First-principles data

1. rhombohedral silver metaphosphate (AgPO3) [No. 160]: LDA unit cell volume (hexagonal axes) 185.5 Å³, number of atoms in the cell 15, volume per atom 12.37 Å³
2. Rb4RuO4 [C2/m]: r2SCAN unit cell volume 382.1 Å³, number of atoms in the cell 18
3. cubic Na3Si17 [No. 227]: revPBE cell volume V (Z = 8) 3277 Å³, volume per atom 20.48 Å³
4. B1 hafnium nitride: r2SCAN cell volume 92.24 Å³, number of atoms in the cell 8, volume per atom 11.53 Å³